Within linear response in r2SCAN, Rh$_{3}$LaP (P4mm, #99) (spin-orbit: if heavy) is found to have an electron-phonon coupling λ of 0.43.